Computed values

1. WC-type molybdenum mononitride: PET-MAD-S 1.6 (machine-learned potential) unit cell volume (Z = 1) 20.19 Å³, volume per atom 10.10 Å³
2. CuRhBr₆ (C2/m): r2SCAN+rVV10 unit cell volume 411.7 Å³, number of formula units Z 2, volume per atom 25.73 Å³
3. CaMgIn₂ (Fm3̄m): r2SCAN+D3(BJ) unit cell volume (Z = 4) 394.1 Å³
4. NaAlSe₂ (I4/mcm): DFT (PBEsol) unit cell volume 358.6 Å³, number of formula units Z 4
5. RhAu₃Sn₄ (P3̄m1): r2SCAN+rVV10 unit cell volume 171.0 Å³, number of formula units Z 1
6. Ti₂V₂CN₃ (Cmmm): DFT (PBEsol) unit cell volume (Z = 2) 143.7 Å³, volume per atom 8.982 Å³
7. NdPd₂Ge₂ (I4/mmm): r2SCAN meta-GGA unit cell volume 190.0 Å³, number of atoms in the cell 10
8. Mg₂Cd₃Se₂Te₃ (Imm2): PET-MAD-S 1.6+D3(BJ) (machine-learned potential) unit cell volume 625.6 Å³, number of formula units Z 2
9. CaCu5-type SrPt₅: DFT (PBE) unit cell volume 114.5 Å³, number of atoms in the cell 6
10. C15 HfW₂ (Fd3̄m): DFT (PBEsol) unit cell volume (24 atoms) 425.4 Å³, volume per atom 17.72 Å³
11. RuCu₂Al₃ (P4/mmm): DFT-LDA unit cell volume (Z = 1) 76.19 Å³, volume per atom 12.70 Å³
12. LiCaO (P4₂/mmc): r2SCAN meta-GGA unit cell volume 91.86 Å³, number of atoms in the cell 6, volume per atom 15.31 Å³
13. AuCd₄ (Ccce): revPBE+D3(BJ) unit cell volume 438.2 Å³, number of atoms in the cell 20
14. RbKOsO₂F₄ (Cm): SevenNet-0 (machine-learned potential) unit cell volume (Z = 2) 296.2 Å³, volume per atom 16.46 Å³
15. Ga3YN4 (P-43m): GFN1-xTB (tight binding) unit cell volume (Z = 1) 92.47 Å³
16. Ca(N₂H₄)₂(BH₄)₂ (C2/m): r2SCAN+rVV10 unit cell volume (46 atoms) 359.7 Å³, volume per atom 7.820 Å³
17. half-Heusler ZrIrSb: r2SCAN meta-GGA unit cell volume 253.7 Å³, number of atoms in the cell 12
18. Br (R-3m): HSE06+D3 unit cell volume (hexagonal axes, 6 atoms) 241.1 Å³
19. Cs₂AuInBr₆ (I4/mmm): optB88-vdW unit cell volume (Z = 2) 704.2 Å³, volume per atom 35.21 Å³
20. TiIrSi2 (P21/m): r2SCAN meta-GGA unit cell volume (Z = 2) 113.2 Å³
21. chlorargyrite (silver monochloride): GFN1-xTB (tight binding) unit cell volume (8 atoms) 173.7 Å³
22. RhNiSi₄ (R3̄m): DFT (PBEsol) unit cell volume (hexagonal axes) 251.3 Å³, number of atoms in the cell 18
23. Li₂CdSiS₂Se₂ (Pm): BEEF-vdW unit cell volume 363.5 Å³, number of atoms in the cell 16
24. CuVO3 (Im-3): SevenNet-l3i5 (machine-learned potential) unit cell volume 395.2 Å³, number of formula units Z 8, volume per atom 9.880 Å³
25. rock-salt indium monophosphide (Fm3̄m): HSE06 hybrid DFT unit cell volume 164.7 Å³, number of formula units Z 4
26. Ti₄VGe₃ (I4/mcm): PET-OMAD-S (machine-learned potential) unit cell volume 478.8 Å³, number of formula units Z 4
27. Ca₃In₄Ge₂ (P6̄2m): r2SCAN meta-GGA unit cell volume 227.4 Å³, number of atoms in the cell 9, volume per atom 25.27 Å³
28. NaAuRe₂O₈ (I4̄): SevenNet-l3i5 (machine-learned potential) unit cell volume (24 atoms) 358.8 Å³
29. CoNi₂Al (R3̄m): r2SCAN meta-GGA unit cell volume (hexagonal axes, 12 atoms) 136.3 Å³
30. HfGe₃O₈ (P2): DFT (PBEsol) unit cell volume 118.8 Å³, number of atoms in the cell 12, volume per atom 9.902 Å³
31. CrOsO6 (P4/mbm): PET-OMat-S (machine-learned potential) unit cell volume 205.5 Å³, number of atoms in the cell 16, volume per atom 12.84 Å³
32. CdHg₃I₂Br₆ (Pmm2): DFT-LDA unit cell volume 390.5 Å³, number of formula units Z 1